Calculated properties

We ran HSE on a Ge atom occupying an Al lattice site next to a Cl atom occupying an O lattice site in α-Al2O3 [R-3c, #167] and found that its defect magnetic moment μ in the q = +2 state is 0 Bohr magnetons, its defect magnetic moment μ in the q = 0 state is 0 Bohr magnetons, its defect magnetic moment μ in the q = -1 state is 1 Bohr magnetons and its defect magnetic moment μ in the q = -2 state is 0 Bohr magnetons.